DFT results

Hg2SbBr (Pmma, #51) was studied in r2SCAN+rVV10, where its field gradient Vzz (Sb) equals 8.23 ×10²¹ V/m², its field gradient's asymmetry (Sb) equals 0.65, its quadrupole coupling size (Sb) equals 108 MHz, its highest NQR line (Sb) equals 30.3 MHz, its field gradient Vzz (Br) equals 17.8 ×10²¹ V/m² and its field gradient's asymmetry (Br) equals 0.02.
Sr2Zn4GaSn3 (P-4m2, #115) was studied in r2SCAN meta-GGA, where its mean Bader charge (Sr) equals 1.39 e, its mean Bader charge (Zn) equals -0.13 e, its mean Bader charge (Ga) equals -0.33 e and its mean Bader charge (Sn) equals -0.64 e.